First-principles data

[r2SCAN+rVV10] Tl2TiI2Cl4 (I4/mmm): energy above the convex hull = 15 meV per atom, cohesive energy per atom = 3.35 eV atom⁻¹, mass density = 5.28 g/cm3, formation enthalpy with spin-orbit coupling = -1.328 eV atom⁻¹
[r2SCAN] Ba2Ge (Fm-3m): energy above the convex hull = 37 meV per atom, cohesive energy per atom = 3.25 eV atom⁻¹, mass density = 4.47 g/cm3
[r2SCAN+rVV10] C11H19N4O4P (P-1): energy above the convex hull = 145 meV per atom, cohesive energy per atom = 4.60 eV atom⁻¹, mass density = 1.51 g/cm3
[r2SCAN] CaGaF5 (C2/c): energy above the convex hull = 0.0 meV per atom, cohesive energy per atom = 4.81 eV atom⁻¹, mass density = 3.48 g/cm3
[r2SCAN+rVV10] Tb3NTe3 (P2_1/c) (remark: 4f levels left out): energy above the convex hull = 0.0 meV per atom, mass density = 7.35 g/cm3, formation enthalpy with spin-orbit coupling = -1.782 eV atom⁻¹
[r2SCAN+rVV10] Rb3Nb2Br9 (P6_3/mmc): energy above the convex hull = 0.0 meV per atom, cohesive energy per atom = 3.60 eV atom⁻¹, mass density = 4.39 g/cm3
[r2SCAN+rVV10] C15H14InNOS (P-1): energy above the convex hull = 206 meV per atom, cohesive energy per atom = 4.98 eV atom⁻¹, mass density = 1.86 g/cm3
[r2SCAN+rVV10] TlBaNbS4 (Pnma): energy above the convex hull = 0.0 meV per atom, cohesive energy per atom = 4.79 eV atom⁻¹, mass density = 4.68 g/cm3, formation enthalpy with spin-orbit coupling = -1.383 eV atom⁻¹
[r2SCAN+rVV10] C28H24Cu2N6O12 (P-1): energy above the convex hull = 300 meV per atom, cohesive energy per atom = 5.03 eV atom⁻¹, mass density = 1.90 g/cm3
[r2SCAN+rVV10] Tl3TcF7 (Cm): energy above the convex hull = 35 meV per atom, cohesive energy per atom = 4.04 eV atom⁻¹, mass density = 6.77 g/cm3, formation enthalpy with spin-orbit coupling = -2.176 eV atom⁻¹
[r2SCAN+rVV10] Rb2KUSe4 (P2/m): energy above the convex hull = 25 meV per atom, cohesive energy per atom = 3.89 eV atom⁻¹, mass density = 4.78 g/cm3, formation enthalpy with spin-orbit coupling = -1.475 eV atom⁻¹
[r2SCAN+rVV10] C19H13CoNO5 (C2/c): energy above the convex hull = 227 meV per atom, cohesive energy per atom = 5.37 eV atom⁻¹, mass density = 1.80 g/cm3
[r2SCAN] PmRhTeO6 (P-31c) (remark: 4f levels left out): energy above the convex hull = 0.0 meV per atom, mass density = 6.60 g/cm3, formation enthalpy with spin-orbit coupling = -1.881 eV atom⁻¹
[r2SCAN+rVV10] C3H10Cu2N14 (P-1): energy above the convex hull = 357 meV per atom, cohesive energy per atom = 4.04 eV atom⁻¹, mass density = 2.12 g/cm3
[r2SCAN+rVV10] TlHCl4 (C2/c): energy above the convex hull = 54 meV per atom, cohesive energy per atom = 2.44 eV atom⁻¹, mass density = 3.44 g/cm3, formation enthalpy with spin-orbit coupling = -0.767 eV atom⁻¹
[r2SCAN+rVV10] HgAlCl4 (P-1): energy above the convex hull = 2 meV per atom, cohesive energy per atom = 3.10 eV atom⁻¹, mass density = 3.87 g/cm3, formation enthalpy with spin-orbit coupling = -1.476 eV atom⁻¹
[r2SCAN+rVV10] CsGaSbH (P3m1): energy above the convex hull = 0.0 meV per atom, cohesive energy per atom = 2.67 eV atom⁻¹, mass density = 4.87 g/cm3, formation enthalpy with spin-orbit coupling = -0.440 eV atom⁻¹
[r2SCAN+rVV10] NaAgPuBr6 (P-31c): energy above the convex hull = 10 meV per atom, cohesive energy per atom = 3.25 eV atom⁻¹, mass density = 5.23 g/cm3, formation enthalpy with spin-orbit coupling = -1.379 eV atom⁻¹
[r2SCAN+rVV10] K6Br5F (C2/m): energy above the convex hull = 46 meV per atom, cohesive energy per atom = 3.25 eV atom⁻¹, mass density = 2.83 g/cm3
[r2SCAN] Ca6N3H2Br (P-3m1): energy above the convex hull = 6 meV per atom, cohesive energy per atom = 3.91 eV atom⁻¹, mass density = 2.90 g/cm3
[r2SCAN+U] Cr(OH)F (P212121): energy above the convex hull = 109 meV per atom, mass density = 3.77 g/cm3
[r2SCAN] Zn2InGaO5 (Cm): energy above the convex hull = 29 meV per atom, cohesive energy per atom = 4.30 eV atom⁻¹, mass density = 6.20 g/cm3
[r2SCAN+rVV10] CaLaSbTe (R3m): energy above the convex hull = 62 meV per atom, cohesive energy per atom = 4.60 eV atom⁻¹, mass density = 5.26 g/cm3, formation enthalpy with spin-orbit coupling = -1.659 eV atom⁻¹
[r2SCAN+rVV10] C30H16Cl2CuN4O4 (P-1): energy above the convex hull = 259 meV per atom, cohesive energy per atom = 5.50 eV atom⁻¹, mass density = 1.77 g/cm3